compound	space group	case	method	result
Ta3W2Co	P4/mmm	-	HSE06	density of states N(E) averaged over approximately EF ± 0.2 eV 0.522 states/eV per atom; shear modulus (VRH average) 79.76 GPa; E_VRH 216.3 GPa; C11 388.7 GPa; C12 217.6 GPa; C13 152.3 GPa
NiSnN2	I-42d	-	PBEsol	density of states N(E) averaged over approximately EF ± 0.2 eV 0.610 states/eV per atom
Ti5ZnGa2	I4/mmm	(100) surface, 7.9 Å film	HISS	density of states N(E) averaged over approximately EF ± 0.2 eV 0.556 states/eV per atom
BaYCo4P4	P4/mmm	-	HSE06	density of states N(E) averaged over approximately EF ± 0.2 eV 0.299 states/eV per atom
Rb2Sc2Bi2S	I4/mmm	-	optPBE-vdW	density of states N(E) averaged over approximately EF ± 0.2 eV 0.244 states/eV per atom
Ba2SnAs2	Immm	-	OFR2	density of states N(E) averaged over approximately EF ± 0.2 eV 0.320 states/eV per atom
BaIrF6	R-3m	+3% uniaxial strain along [11-20]	AM05	density of states N(E) averaged over approximately EF ± 0.2 eV 0.939 states/eV per atom; near-EF spin polarization -96.47 %; maximum spin magnetic moment on a single atom 0.680 μB
Ti2InS	R3m	-	HSE06	density of states N(E) averaged over approximately EF ± 0.2 eV 0.524 states/eV per atom; mean carrier speed at the Fermi energy 3.646 10⁵ m/s
CaAuAg3	I4mm	on the lattice of CaAuCd3	WC	density of states N(E) averaged over approximately EF ± 0.2 eV 0.411 states/eV per atom
TaSiC2	P63mc	-	SCAN	density of states N(E) averaged over approximately EF ± 0.2 eV 0.333 states/eV per atom
Ta2Pd	P4/nmm	-	WC	density of states N(E) averaged over approximately EF ± 0.2 eV 0.814 states/eV per atom
Ba4NiAu	C2/m	-	HSE06	density of states N(E) averaged over approximately EF ± 0.2 eV 0.657 states/eV per atom